## CuAu-I ordered InGaAs2 (P-4m2), Si on In's site next to Zn on Ga's site, an ordered alloy
HSE06 results
remark: shallow levels aren't counted
sole stable charge state q: 0 e

## Cs3Ga4Al5 (I-4m2)
r²SCAN results
avg. Bader vol. (Cs): 33.9 Å³
avg. Bader vol. (Ga): 29.5 Å³
avg. Bader vol. (Al): 20.5 Å³

## CaPbMnCl6 (P-31c), at T = 300 K
r²SCAN+U+rVV10 results
κL along a: 0.88 W/m·K
κL,b: 0.88 W/m·K
lattice thermal conductivity along the c axis: 0.86 W/m·K

## Cu3SbS4 (Pmn21)
r²SCAN with spin–orbit coupling results
remark: The undoped crystal's own electrons and holes change the coefficient by 10 μV/K or more up to 10²⁰ per cm³ at 300 K, up to 10²⁰ at 600 K and up to 10²¹ at 900 K, and the second set's often at heavier doping and lower temperature too. Those values, of which some even have their sign reversed, hang on the gap, and on giving electrons and holes the same relaxation time. r2SCAN usually makes a gap too narrow. HSE06 gives these bands a gap of 0.49 eV
undoped thermopower S at 300 K with relaxation time inversely proportional to the DOS: -58 μV K⁻¹
undoped thermopower S at 600 K with relaxation time inversely proportional to the DOS: -35 μV K⁻¹
undoped thermopower S at 900 K with relaxation time inversely proportional to the DOS: -15 μV K⁻¹

## TaC/4H-SiC (0001) Schottky junction
r²SCAN with HSE06 band edges results
remark: this method failed its lab check
Schottky barrier Φn: 0.24 eV
Schottky barrier Φp: 2.90 eV

## SnGe7Te8 (R3m), at T = 300 K
r²SCAN+rVV10 results
median mean free path Λ of thermal energy carriers: 16 nm
median vg (heat carriers): 1.6 km s⁻¹
κ-weighted median phonon relaxation time: 9.1 ps

## Ca2(OH)2BrCl (P3m1)
r²SCAN results
density of states effective mass for electrons: 0.41 m₀
electron effective density of states (Nc) at 300 K: 6.6e+18 per cm³
energy of the next conduction band above the lowest one: 0.82 eV
effective mass of a hole (m*h): 2.1 m₀
m*_DOS,h: 5.0 m₀
effective density of states at the valence band edge at 300 K: 2.8e+20 per cm³

## Zr2FePtSb2 (I-42d)
r²SCAN with spin–orbit coupling results
remark: The undoped crystal's own electrons and holes change the coefficient by 10 μV/K or more up to 10¹⁸ per cm³ at 900 K, and the second set's often at heavier doping and lower temperature too. Those values hang on the gap, and on giving electrons and holes the same relaxation time. HSE06 gives these bands a gap of 1.54 eV
σa/τ (undoped, 600 K): 0.00023 ×10¹⁸ per Ω m s
σa/τ (undoped, 900 K): 0.020 ×10¹⁸ per Ω m s
intrinsic c-axis conductivity per unit relaxation time (σc/τ) at T = 600 K: 8.3e-05 ×10¹⁸ per Ω m s
intrinsic c-axis conductivity per unit relaxation time (σc/τ) at T = 900 K: 0.0069 ×10¹⁸ per Ω m s

## Mn3Pd5 (Cmmm), paired Mn-on-Pd and Pd-on-Mn antisites, charge: 0
r²SCAN results
energy cost of swapping two nearby atoms: 0.32 eV

## Rh3CuNi4 (P4/mmm)
rev-vdW-DF2 results
volume per atom: 12 Å³ per atom

## K3SrAm2O6 (C2/m)
HSE06 results
theoretical band gap Eg: 0.4 eV

## NbW9 (P2/m), (11-2)-oriented surface
r²SCAN results
surface formation energy: 3.4 J m-2

## Pt2S3Se, neutral antisite S on the Se sublattice (S_{Se}) in a sheet, 36-atom supercell, referenced to the pure elements
optPBE-vdW results
remark: doubtful: it includes the strain energy of another functional's geometry
E_form: -0.2 eV

## La5Pt3Cu2Al15 (I4mm)
r²SCAN results
volume-specific absorption cross-section σ_abs/V of a small sphere in H₂O (400–700 nm): 15 μm²/μm³
volume-specific absorption cross-section σ_abs/V of a small sphere in H₂O (700–1350 nm): 5.1 μm²/μm³

## Mg3Pt12Zn (P4/mmm)
r²SCAN results
wavelength of the reflectance dip: 610 nm
dip reflectivity R_dip: 62 %

## CsRbCuAs (Ama2)
r²SCAN with spin–orbit coupling results
spin-orbit-induced spin splitting in the valence band: 3 meV
spin-splitting coefficient αVB: 0.07 eV Å
magnitude of the conduction-band spin splitting: 3 meV

## AlN, N vacancy neighboring a Si-on-Al substitution (V_{N}–Si_{Al})
PBE0 results
remark: Si_Al–v_N(-4) may not be converged
charge-state transition level (3-/4-) referenced to the VBM: 5.87 eV

## Au8Zn (I4/mmm)
r²SCAN results
unscreened plasma energy of the conduction electrons: 7.79 eV
minimum unscreened plasma energy over polarizations: 7.73 eV
localized surface plasmon resonance quality factor −ε1/ε2 at 633 nm: 3.9
αs (opaque sample): 20 %
daylight transmission at 10 nm thickness: 57 %
energy width ΔE of the hyperbolic window: 0.00 eV

## MgCdS2 (C2/m)
r²SCAN shifted to the HSE06 gap results
direct-transition absorption onset at α = 1 × 10⁴ cm⁻¹: 3.23 eV
theoretical excess of the optical onset over the energy gap: 0.17 eV
direct-transition absorption onset at α = 10 × 10⁴ cm⁻¹: 4.18 eV
α_dir(589 nm): 0.00 per μm
ideal solar conversion efficiency of a 0.5 micron thick PV cell without phonon-assisted absorption: 2.5 %

## Pb2HfRuO6 (I4/m), (100) surface, 11.3 Å film
PBEsol results
density of electronic states g(E) within roughly 0.2 eV on either side of the Fermi level: 0.263 states/eV per atom
electron spin polarization in an energy window around EF: -75.13 %
largest local magnetic moment (spin contribution): 1.082 μ_B

## Co2MnGe (Fm-3m), j: 0.2, double counting: fixed, bands: r2scan, kelvin: 600
r²SCAN+DMFT at 600 K with J = 0.2 eV and a fixed double counting, paramagnetic, with an assumed rate for phonons results
DMFT-calculated dc resistivity in the PM phase at 600 K: 75 μΩ·cm

## Pd7Al (P-1)
PET-MAD-S 1.6 (machine-learned potential) results
compression modulus: 170 GPa

## C18H22CuN4O6 (P-1)
r²SCAN+rVV10 results
density of states effective mass for electrons: 12 m₀
electron effective density of states (Nc) at 300 K: 1.1e+21 per cm³
splitting between the lowest CB and the next like-spin CB: 0.85 eV
energy distance to the bottom of the conduction band of opposite spin: 0.86 eV
m*_DOS,h: 13 m₀
effective density of states at the valence band edge at 300 K: 1.2e+21 per cm³

## Na2ZrOsO6 (Fm-3m)
r²SCAN results
ħω_p: 2.17 eV
square root of the mean-square Fermi velocity: 2.71 ×10⁵ m/s
ρλ: 29.6 ×10⁻¹⁶ Ω m²

## InP, antisite P on the In sublattice neighboring a C-on-P substitution (P_{In}–C_{P})
r²SCAN results
charge-state transition level (+/0) referenced to the VBM: 0.97 eV
charge-state transition level (0/-) referenced to the VBM: 1.05 eV

## CaMn3Br8 (R-3m)
r²SCAN+U+rVV10 results
occupation n_3d per Mn atom: 5.2
VBM-referenced center of mass of the occupied Mn 3d partial DOS: -3.18 eV
occupation n_4p per Br atom: 5.6
VBM-referenced center of mass of the occupied Br 4p partial DOS: -1.98 eV

## Zr13Ti2 (P-1)
r²SCAN results
stiffness matrix element C44: 55.9 GPa
stiffness matrix element C55: 52.1 GPa
stiffness matrix element C66: 59.2 GPa
stiffness matrix element C14: 2.4 GPa
stiffness matrix element C15: -0.8 GPa
stiffness matrix element C16: -1.3 GPa

## CuNiCrO4 (Imma)
r²SCAN+U results
μ0M: 0.50 T
spin polarization P at the Fermi energy: 100 %

## B27 TiSi
r²SCAN+rVV10 results
crystal cohesive energy: 5.68 eV per atom

## Au4GeBi2 (P21/m)
r²SCAN results
remark: doubtful: it includes the strain energy of another functional's geometry
formation enthalpy: 0.1 eV per atom

## Ba2ScZrO6 (Fm-3m)
LDA results
lowest zone-center optical phonon frequency (negative if imaginary): 35.64 cm-1

## NaPb2MoF8 (P2/m)
r²SCAN+U results
net magnetization: 0.0 μ_B/atom